rhombohedral InNaS₂ in R-3m, No. 166 | HSE06+D3 | total magnetic moment: 0.00 μB/formula unit
C18H10Ca2CuO14 in P-1 | r²SCAN+rVV10 | net moment per formula unit: 1.00 μB
ScInSiO5 in Pnma | HSE06 | magnetic moment: 0.00 μB per formula unit
monoclinic I₆PbPt in C2/c, No. 15 | r²SCAN+rVV10 | total magnetic moment per formula unit: 0.00 μB
orthorhombic CdCl₃Tl in Pnma, No. 62 | r²SCAN+rVV10 | magnetic moment: 0.00 μB/formula unit
WSi15F64 in P-43m | rev-vdW-DF2 (remark: the magnetic order is undecided) | total magnetic moment per formula unit: 2.00 Bohr magnetons
hexagonal CdGe₂Mn₃ in P6/mmm, No. 191 | WC (remark: another spin order may be lower) | magnetic moment: 6.84 μB/formula unit
Fe4As5O13 in P-1 | PBEsol (remark: not the ground state; doubtful: the cell isn't fully relaxed) | total magnetic moment per formula unit: 18.99 Bohr magnetons
Heusler GeMnRh₂ in Fm-3m, No. 225 | PBE | magnetic moment: 4.73 μB per formula unit
tetragonal In₄LiP₃Te₂ in I-4m2, No. 119 | r²SCAN+rVV10 | magnetic moment: 0.00 μB per formula unit
tetragonal B₂C₂Th in P4/mbm, No. 127 | r²SCAN | magnetic moment per formula unit: 0.00 μB
rhombohedral ClSc in R-3m, No. 166 | rev-vdW-DF2 (remark: the magnetic order is undecided) | total magnetic moment per formula unit: 0.7 μB
half-Heusler BiCePt | r²SCAN | total spin moment: 0.00 μB/formula unit
rhombohedral Te₃Ti₂ in R-3m, No. 166 | rVV10 (remark: another spin order may be lower) | net magnetic moment: 1.79 μB per formula unit
orthorhombic O₂Zr in Pbcn, No. 60 | PBE | total magnetic moment per formula unit: 0.00 μB
rhombohedral Ba₄NpS₆ in R-3c, No. 167 | r²SCAN+rVV10 | total moment μ_tot: 3.00 μB per formula unit
orthorhombic GdMoO₆Ti in Pna2₁, No. 33 | r²SCAN+U (remark: the magnetic order is undecided) | magnetic moment: 0.00 μB/formula unit
monoclinic AgC₂O₆Tl₂ in C2/m, No. 12 | r²SCAN | net moment: 0.00 μB/formula unit
hexagonal Ga₄LaPd₆ in P-6m2, No. 187 | r²SCAN | total spin moment: 0.00 μB/formula unit
tetragonal GeMn₄Pd₄ in I4/mmm, No. 139 | PBEsol+SOC (remark: not the ground state) | total moment μ_tot: 16.24 μB per formula unit
monoclinic NNi₂Pr₆ in P2₁/c, No. 14 | r²SCAN (remark: 4f moments left out) | total magnetic moment per formula unit: 0.00 Bohr magnetons
tetragonal Be₂LaN₂ in P4/mbm, No. 127 | r²SCAN | magnetic moment per formula unit: 0.00 μB
tetragonal CaCu₂F₈Sr in I-4, No. 82 | r²SCAN | net moment: 0.00 μB/formula unit
orthorhombic BeHfTe in Cmcm, No. 63 | r²SCAN | total spin moment: 0.00 μB/formula unit